Within r2SCAN, Fe3W2P (P63/mmc) is found to have an E_hull of 71 meV per atom, a cohesive energy per atom of 5.66 eV atom⁻¹, a density of states at the Fermi energy of 0.40 per eV per atom, an unenhanced Sommerfeld coefficient γ of 5.64 mJ/(mol K²), a ρ of 12.59 g cm⁻³ and a DFT+SOC formation energy of -0.095 eV atom⁻¹.
Within a learned potential, quasi-harmonic to first order, at constant pressure, without any electrons' part, on a structure that the potential relaxed and DFT didn't, Ga2BeO4 (I-42d) is found to have a constant-pressure heat capacity at 300 K from a machine-learning potential of 116.2 J/(mol K).
Within PBEsol+DMFT, AlCo2Ta (Fm-3m) (uniaxially strained by -2.25% along [110], zero transverse strain) is found to have a linear specific heat coefficient γ of 19.056 mJ/(mol K²).
Zn11YSi (C2/m) was studied in r2SCAN, where its E_hull equals 74 meV per atom, its cohesive energy per atom equals 2.06 eV atom⁻¹, its density of states at the Fermi energy equals 0.23 per eV per atom, its unenhanced Sommerfeld coefficient γ equals 7.0 mJ/(mol K²) and its ρ equals 7.04 g cm⁻³.
Ba6As2IBr3 (C2/m) was studied in r2SCAN+rVV10, where its E_hull equals 22 meV per atom, its cohesive energy per atom equals 3.96 eV atom⁻¹, its density of states at the Fermi energy equals 0.36 per eV per atom, its unenhanced Sommerfeld coefficient γ equals 10.2 mJ/(mol K²), its ρ equals 4.92 g cm⁻³ and its DFT+SOC formation energy equals -1.839 eV atom⁻¹.
Ti3Co2Si3 (Cmcm) was studied in r2SCAN, where its E_hull equals 37 meV per atom, its cohesive energy per atom equals 5.42 eV atom⁻¹, its density of states at the Fermi energy equals 0.63 per eV per atom, its unenhanced Sommerfeld coefficient γ equals 11.76 mJ/(mol K²) and its ρ equals 5.33 g cm⁻³.
V4SiSe8 (F-43m) was studied in r2SCAN, where its E_hull equals 40 meV per atom, its cohesive energy per atom equals 4.20 eV atom⁻¹, its density of states at the Fermi energy equals 0.06 per eV per atom, its unenhanced Sommerfeld coefficient γ equals 1.9 mJ/(mol K²) and its ρ equals 5.32 g cm⁻³.
Within PBEsol+DMFT, RhLaAsF (P4/nmm) is found to have a linear specific heat coefficient γ of 5.284 mJ/(mol K²).
Nb3Li (Cmme) was studied in a learned potential, harmonic, at constant volume, without any electrons' part, on a structure that the potential relaxed and DFT didn't, where its lattice specific heat Cv at 298 K (harmonic phonons, ML potential) equals 93.6 J/(mol K).
C4H12Br4CuN2 (C2/c) (under an applied pressure of 9 GPa) was studied in PBEsol+DMFT, where its linear specific heat coefficient γ equals 23.28 mJ/(mol K²).
Within r2SCAN+rVV10, IrRhSr6 (C2/m) is found to have an E_hull of 59 meV per atom, a cohesive energy per atom of 3.25 eV atom⁻¹, a density of states at the Fermi energy of 0.61 per eV per atom, an unenhanced Sommerfeld coefficient γ of 11.44 mJ/(mol K²), a ρ of 4.17 g cm⁻³ and a DFT+SOC formation energy of -0.098 eV atom⁻¹.
Within PBEsol, BiSr2I (R-3m) is found to have a softest optical mode frequency at q = 0 (negative if unstable) of 49.41 cm^-1, a direction-averaged CLTE at 300 K of 25.00 ppm/°C, a Grüneisen coefficient at a temperature of 300 K of 1.620, a molar heat capacity at constant pressure and 300 K of 101.96 J/(mol K) and a third-law entropy at 298.15 K of 206.68 J/(mol K).
Within PET-OMAD-S (machine-learned potential), Al3NiPtRh (P4mm) is found to have a softest optical mode frequency at q = 0 (negative if unstable) of 79.18 cm^-1, a direction-averaged CLTE at 300 K of 12.95 ppm/°C, a Grüneisen coefficient at a temperature of 300 K of 2.385, a molar heat capacity at constant pressure and 300 K of 139.74 J/(mol K) and a third-law entropy at 298.15 K of 177.54 J/(mol K).
VS2 (R-3m) was studied in r2SCAN+rVV10, where its E_hull equals 31 meV per atom, its cohesive energy per atom equals 4.73 eV atom⁻¹, its density of states at the Fermi energy equals 0.16 per eV per atom, its unenhanced Sommerfeld coefficient γ equals 1.11 mJ/(mol K²) and its ρ equals 3.57 g cm⁻³.
Within r2SCAN, Pd4NbTi (Pmmm) is found to have an E_hull of 26 meV per atom, a cohesive energy per atom of 5.11 eV atom⁻¹, a density of states at the Fermi energy of 0.67 per eV per atom, an unenhanced Sommerfeld coefficient γ of 9.54 mJ/(mol K²) and a ρ of 10.21 g cm⁻³.
Within r2SCAN, AuCoLa2 (R-3m) is found to have an E_hull of 191 meV per atom, a cohesive energy per atom of 4.30 eV atom⁻¹, a density of states at the Fermi energy of 0.41 per eV per atom, an unenhanced Sommerfeld coefficient γ of 3.84 mJ/(mol K²), a ρ of 8.42 g cm⁻³ and a DFT+SOC formation energy of -0.289 eV atom⁻¹.
Ga3PdCa (Cmcm) was studied in r2SCAN, where its E_hull equals 0.0 meV per atom, its cohesive energy per atom equals 3.59 eV atom⁻¹, its density of states at the Fermi energy equals 0.24 per eV per atom, its unenhanced Sommerfeld coefficient γ equals 2.90 mJ/(mol K²) and its ρ equals 6.22 g cm⁻³.
Within a learned potential, harmonic, on a structure that the potential relaxed and DFT didn't, Ti3Ru2OsP3 (Amm2) is found to have an upper-to-lower edge frequency ratio of the lowest phonon band gap (machine-learning potential, 1 if no gap) of 1.09, a MLIP zero-point energy E_ZPE of 44.3 meV per atom and a vibrational entropy at 298 K by a learned potential of 233.1 J/(mol K).
CaGaO(BO3) (Ccc2) was studied in r2SCAN, where its phonon contribution to the entropy (T = 50 K) equals 8.4 J/(mol K), its phonon contribution to the entropy (T = 100 K) equals 31.5 J/(mol K), its phonon contribution to the entropy (T = 200 K) equals 81.2 J/(mol K), its phonon contribution to the entropy (T = 298 K) equals 123.2 J/(mol K), its phonon contribution to the entropy (T = 600 K) equals 218.4 J/(mol K) and its phonon contribution to the entropy (T = 1000 K) equals 299.6 J/(mol K).
Within r2SCAN, InCaN (P4/nmm) is found to have a third-law entropy at 298.15 K of 86.22 J/(mol K).
Within PBEsol+DMFT, YPd6Sb (P4/mmm) is found to have a linear specific heat coefficient γ of 11.968 mJ/(mol K²).
Fe8Nb3Sc (R3m) was studied in r2SCAN, where its E_hull equals 8 meV per atom, its cohesive energy per atom equals 5.11 eV atom⁻¹, its density of states at the Fermi energy equals 0.79 per eV per atom, its unenhanced Sommerfeld coefficient γ equals 22.3 mJ/(mol K²) and its ρ equals 7.69 g cm⁻³.
Within r2SCAN+rVV10, BiPtZr (I4/mmm) is found to have an E_hull of 90 meV per atom, a cohesive energy per atom of 5.58 eV atom⁻¹, a density of states at the Fermi energy of 0.42 per eV per atom, an unenhanced Sommerfeld coefficient γ of 2.97 mJ/(mol K²), a ρ of 11.45 g cm⁻³ and a DFT+SOC formation energy of -0.677 eV atom⁻¹.
Within r2SCAN, Ti2SiP3 (P-4m2) is found to have an E_hull of 112 meV per atom, a cohesive energy per atom of 4.86 eV atom⁻¹, a density of states at the Fermi energy of 0.26 per eV per atom, an unenhanced Sommerfeld coefficient γ of 3.72 mJ/(mol K²) and a ρ of 4.19 g cm⁻³.
Within a learned potential, harmonic, on a structure that the potential relaxed and DFT didn't, TaNiO3 (P-1) is found to have an upper-to-lower edge frequency ratio of the lowest phonon band gap (machine-learning potential, 1 if no gap) of 1, a MLIP zero-point energy E_ZPE of 63.8 meV per atom and a vibrational entropy at 298 K by a learned potential of 110.0 J/(mol K).
Within PBEsol, Pd2LaAs2 (Fmmm) is found to have a direction-averaged CLTE at 300 K of 15.72 ppm/°C, a Grüneisen coefficient at a temperature of 300 K of 2.644, a molar heat capacity at constant pressure and 300 K of 126.05 J/(mol K) and a third-law entropy at 298.15 K of 209.70 J/(mol K).
BiInTe2 (R-3m) was studied in r2SCAN+rVV10, where its E_hull equals 44 meV per atom, its cohesive energy per atom equals 2.84 eV atom⁻¹, its density of states at the Fermi energy equals 0.03 per eV per atom, its unenhanced Sommerfeld coefficient γ equals 0.24 mJ/(mol K²), its ρ equals 7.33 g cm⁻³ and its DFT+SOC formation energy equals -0.269 eV atom⁻¹.
Bi4ZnLa2 (P-4m2) was studied in r2SCAN+rVV10, where its E_hull equals 0.0 meV per atom, its cohesive energy per atom equals 3.68 eV atom⁻¹, its density of states at the Fermi energy equals 0.32 per eV per atom, its unenhanced Sommerfeld coefficient γ equals 5.39 mJ/(mol K²), its ρ equals 9.20 g cm⁻³ and its DFT+SOC formation energy equals -0.773 eV atom⁻¹.
Within PBEsol+DMFT, InNiCoSb (Pmma) ((100) biaxial strain, ε∥ = +3%, ε⊥ = 0) is found to have a linear specific heat coefficient γ of 27.912 mJ/(mol K²).
Within PBEsol+DMFT, RuRbO3 (R-3m) is found to have a linear specific heat coefficient γ of 7.545 mJ/(mol K²).
Rh4Mg9Sc11 (Cmmm) was studied in r2SCAN, where its E_hull equals 8 meV per atom, its cohesive energy per atom equals 3.77 eV atom⁻¹, its density of states at the Fermi energy equals 0.79 per eV per atom, its unenhanced Sommerfeld coefficient γ equals 44.6 mJ/(mol K²) and its ρ equals 3.68 g cm⁻³.
Within r2SCAN, BiPtSb (P213) is found to have an E_hull of 12 meV per atom, a cohesive energy per atom of 3.89 eV atom⁻¹, a density of states at the Fermi energy of 0.18 per eV per atom, an unenhanced Sommerfeld coefficient γ of 1.29 mJ/(mol K²), a ρ of 11.94 g cm⁻³ and a DFT+SOC formation energy of -0.341 eV atom⁻¹.